We ran Meep, on r2SCAN on Ga4As3N (P-43m) and found that its wire-grid extinction ratio at 365 nm is 22.0 dB and its wire-grid transmittance at 365 nm is 67 %.
We ran r2SCAN+rVV10 on monoclinic PuHgTl₂Se₄ (No. 10) and found that its energy above hull is 59 meV/atom, its cohesive energy is 3.30 eV/atom, its density is 8.69 g/cm³ and its formation energy with spin-orbit coupling is -0.762 eV/atom.
When trigonal MnPbCaCl₆ (No. 163) is calculated with r2SCAN+U+rVV10, the highest phonon frequency is 296 cm-1, the mean phonon frequency is 142 cm-1, the Debye temperature of the mean phonon frequency is 273 K, the widest phonon gap is 0 cm-1, the zero point energy is 26.4 meV/atom and the isochoric specific heat at 298 K is 0.415 J/(g K).
We ran DFT-HSE06 on the (110) tetragonal GaRh₂V surface (No. 123) (3.9 Å film) and found that its density of states within about 0.2 eV of the Fermi level is 0.826 states/eV per atom.
When hexagonal ErK₃Si₂O₇ (No. 193) is calculated with DFT-r2SCAN (remark: 4f levels left out), the energy above hull is 0.0 meV/atom and the density is 3.80 g/cm³.
We ran r2SCAN+rVV10 with HSE06 band edges on Se on S's site in GeSeS (P21/c) (in the growth that favours it most) and found that its formation energy with Fermi level in mid gap is 0.02 eV.
We ran r2SCAN+SOC on holes in Zn2SnSiAs4 (I-42m) (remark: The undoped crystal's own electrons and holes change the coefficient by 10 μV/K or more up to 10¹⁹ per cm³ at 600 K and up to 10¹⁹ at 900 K, and the second set's often at heavier doping and lower temperature too. Those values, of which some even have their sign reversed, hang on the gap, and on giving electrons and holes the same relaxation time. r2SCAN usually makes a gap too narrow. HSE06 gives these bands a gap of 0.69 eV) and found that its highest power factor over relaxation time (300 K) is 9.2 ×10¹⁰ W/(m K² s), its highest power factor over relaxation time (600 K) is 36 ×10¹⁰ W/(m K² s) and its highest power factor over relaxation time (900 K) is 72 ×10¹⁰ W/(m K² s).
When cubic GaBeB (No. 216) is calculated with HISS, the longitudinal speed of sound in a polycrystal is 8.323 km/s, the transverse speed of sound in a polycrystal is 5.298 km/s and the elastic Debye temperature is 801.2 K.